Simulation summary

DD-RSH-CAM run on Hf3N2O3 (Cmcm), point defect V(N) (remark: further charges may be stable) finished: triple donor level (3+/2+) above Ev = 2.09 eV, triple donor level (3+/2+) below Ec = 3.32 eV, double donor level (2+/+) above Ev = 2.58 eV, double donor level (2+/+) below Ec = 2.84 eV, transition level (+/-) above Ev = 4.55 eV, transition level (+/-) below Ec = 0.86 eV
hybrid DFT (HSE06) run on S3SiTl2 (P-1), point defect P(Si) finished: transition level (+/-) above Ev = 1.56 eV, transition level (+/-) below Ec = 1.08 eV
r2SCAN with HSE06 band edges run on Fr2O12W3Zr (C2), point defect Al(Zr) (remark: further charges may be stable) finished: transition level (2+/-) above Ev = 1.36 eV, transition level (2+/-) below Ec = 3.03 eV
hybrid DFT (HSE06) run on Ba2OTe (P4/nmm), point defect Cl(O) finished: donor level (+/0) above Ev = 2.58 eV, donor level (+/0) below Ec = 0.02 eV
PBE0 run on alpha-quartz SiO2 (P3221), Mg on Si's site next to P on Si's site (remark: the host may rearrange around Mg_Si–P_Si(+2); the host may rearrange around Mg_Si–P_Si(+1)) finished: double donor level (2+/+) above Ev = 1.01 eV
hybrid DFT (HSE06) run on GeSi3 (P-4m2), point defect P(Ge) (remark: further charges may be stable) finished: donor level (+/0) above Ev = 0.90 eV, donor level (+/0) below Ec = 0.03 eV
r2SCAN with HSE06 band edges run on Al2Cu2S3Se (C2), point defect V(Al) (remark: further charges may be stable) finished: triple acceptor level (2-/3-) above Ev = 2.00 eV, triple acceptor level (2-/3-) below Ec = 0.85 eV
r2SCAN with HSE06 band edges run on Al2La4O9 (P21/c), point defect La(Al), Wyckoff position 4e at (0.15, 0.19, 0.62) finished: donor level (+/0) above Ev = 1.06 eV, donor level (+/0) below Ec = 4.65 eV, acceptor level (0/-) above Ev = 4.96 eV, acceptor level (0/-) below Ec = 0.75 eV, double acceptor level (-/2-) above Ev = 5.40 eV, double acceptor level (-/2-) below Ec = 0.31 eV
r2SCAN with HSE06 band edges run on Ag2BiSbSe4 (Imma), point defect Te(Sb) (remark: further charges may be stable) finished: donor level (+/0) above Ev = 0.41 eV, donor level (+/0) below Ec = 0.25 eV
hybrid DFT (HSE06) run on AsCsSe2 (Pbca), point defect F(Se), 8c site (0.14, 0.03, 0.42) finished: donor level (+/0) above Ev = 1.06 eV, donor level (+/0) below Ec = 0.94 eV, acceptor level (0/-) above Ev = 1.09 eV, acceptor level (0/-) below Ec = 0.91 eV
PBE0 run on m-HfO2, Lu(Hf)–Si(Hf) pair (remark: the host may rearrange around Lu_Hf–Si_Hf(+1)) finished: donor level (+/0) above Ev = 0.83 eV
r2SCAN+rVV10 with HSE06 band edges run on S3SeSr4 (C2/m), point defect Li(Sr), 4i Wyckoff site with reduced coordinates (0.37, 0, 0.13) (remark: further charges may be stable) finished: acceptor level (0/-) above Ev = 0.61 eV, acceptor level (0/-) below Ec = 2.66 eV
r2SCAN+rVV10 with HSE06 band edges run on P2Sr2Zn (Ibam), point defect P(Zn) (remark: further charges may be stable) finished: transition level (3+/+) above Ev = 0.27 eV, transition level (3+/+) below Ec = 1.13 eV, donor level (+/0) above Ev = 0.74 eV, donor level (+/0) below Ec = 0.66 eV, acceptor level (0/-) above Ev = 0.85 eV, acceptor level (0/-) below Ec = 0.55 eV
DD-RSH-CAM run on O15Pb5Ti4Zr (Cmm2), point defect V(O), 2b position, fractional coordinates 0, 0.5, 0.89 (remark: further charges may be stable) finished: double donor level (2+/+) above Ev = 2.94 eV, double donor level (2+/+) below Ec = 0.98 eV, donor level (+/0) above Ev = 3.19 eV, donor level (+/0) below Ec = 0.73 eV
r2SCAN+rVV10 with HSE06 band edges run on Mg2HgTe3 (Cc), Mg vacancy, site 4a at 0.0 0.25 0.5 (remark: further charges may be stable) finished: double acceptor level (-/2-) above Ev = 0.93 eV, double acceptor level (-/2-) below Ec = 1.15 eV
r2SCAN with HSE06 band edges run on Ca4O5Sr (C2/m), point defect O(i) finished: donor level (+/0) above Ev = 0.38 eV, donor level (+/0) below Ec = 4.78 eV, transition level (0/2-) above Ev = 3.20 eV, transition level (0/2-) below Ec = 1.96 eV
r2SCAN with HSE06 band edges run on AlO6Y3 (Cmc21), point defect V(O), 8b position, fractional coordinates 0.16, 0.02, 0.27 finished: double acceptor level (-/2-) above Ev = 5.85 eV, double acceptor level (-/2-) below Ec = 0.23 eV
r2SCAN+rVV10 with HSE06 band edges run on P2Pd3S8 (P-3m1), point defect S(i) finished: double donor level (2+/+) above Ev = 0.45 eV, double donor level (2+/+) below Ec = 2.14 eV, donor level (+/0) above Ev = 0.70 eV, donor level (+/0) below Ec = 1.90 eV, acceptor level (0/-) above Ev = 2.07 eV, acceptor level (0/-) below Ec = 0.53 eV
r2SCAN with HSE06 band edges run on Ca3InP3 (Pnma), point defect Ca(In) (remark: further charges may be stable) finished: acceptor level (0/-) above Ev = 0.08 eV, acceptor level (0/-) below Ec = 1.59 eV
hybrid DFT (HSE06) run on CuS7SnTb3 (P63), point defect Sb(Sn) (remark: 4f levels left out) finished: donor level (+/0) above Ev = 1.36 eV, donor level (+/0) below Ec = 1.20 eV, acceptor level (0/-) above Ev = 1.39 eV, acceptor level (0/-) below Ec = 1.17 eV
r2SCAN+rVV10 with HSE06 band edges run on HgMg3Se4 (Pmn21), point defect Se(i) (remark: further charges may be stable) finished: transition level (2+/0) above Ev = 0.50 eV, transition level (2+/0) below Ec = 2.07 eV, transition level (0/2-) above Ev = 2.53 eV, transition level (0/2-) below Ec = 0.04 eV
hybrid DFT (HSE06) run on S3Sb4Se3 (Pmc21), point defect Se(i) (remark: further charges may be stable) finished: transition level (4+/3+) above Ev = 0.16 eV, transition level (4+/3+) below Ec = 1.33 eV, transition level (3+/0) above Ev = 0.53 eV, transition level (3+/0) below Ec = 0.96 eV
hybrid DFT (HSE06) run on MgSe2Zn (R3m), point defect Se(Zn) finished: double donor level (2+/+) above Ev = 0.29 eV, double donor level (2+/+) below Ec = 2.48 eV, donor level (+/0) above Ev = 0.75 eV, donor level (+/0) below Ec = 2.02 eV, acceptor level (0/-) above Ev = 2.01 eV, acceptor level (0/-) below Ec = 0.76 eV
r2SCAN with HSE06 band edges run on CuGaSe3Zn (Cm), point defect Ga(Zn) finished: donor level (+/0) above Ev = 1.18 eV, donor level (+/0) below Ec = 0.01 eV
hybrid DFT (HSE06) run on BaPbF6 (R-3), La on Ba's site (remark: further charges may be stable) finished: transition level (+/-) above Ev = 4.27 eV, transition level (+/-) below Ec = 1.09 eV
DFT (r2SCAN) run on melt-quenched amorphous O0.6667Zr0.3333, point defect As(Zr), avg. over sites (remark: the same calculation in HSE06 failed its lab check; a learned potential made the glass) finished: donor level (+/0) above Ev = 2.50 eV, acceptor level (0/-) above Ev = 1.29 eV, transition level (+/-) above Ev = 1.89 eV
hybrid DFT (HSE06) run on fluorite CaF2, V(Ca)–V(F) pair (remark: the host may rearrange around v_Ca–v_F(+1)) finished: donor level (+/0) above Ev = 1.25 eV, donor level (+/0) below Ec = 8.20 eV
r2SCAN+rVV10 with HSE06 band edges run on BaAg2SnSe4 (I222), Ba on Sn's site (remark: further charges may be stable) finished: acceptor level (0/-) above Ev = 0.03 eV, acceptor level (0/-) below Ec = 0.83 eV, double acceptor level (-/2-) above Ev = 0.13 eV, double acceptor level (-/2-) below Ec = 0.74 eV
r2SCAN with HSE06 band edges run on B4O7Sn (Pmn21), point defect Ge(B), 4b position, fractional coordinates 0.12, 0.67, 0.45 (remark: further charges may be stable) finished: transition level (+/-) above Ev = 3.07 eV, transition level (+/-) below Ec = 1.72 eV, transition level (-/3-) above Ev = 4.28 eV, transition level (-/3-) below Ec = 0.52 eV
r2SCAN with HSE06 band edges run on B20 GeRu, point defect B(Ge) finished: acceptor level (0/-) above Ev = 0.01 eV, acceptor level (0/-) below Ec = 0.60 eV
hybrid DFT (HSE06) run on GeIrSe (P21), point defect As(Se), site 2a: 0.15 0.75 0.62 finished: acceptor level (0/-) above Ev = 0.01 eV, acceptor level (0/-) below Ec = 1.34 eV
hybrid DFT (HSE06) run on pyrochlore O7Ti2Tm2, point defect N(O), Wyckoff position 48f (0.42, 0.12, 0.12) (remark: 4f levels left out) finished: triple donor level (3+/2+) above Ev = 1.83 eV, triple donor level (3+/2+) below Ec = 2.58 eV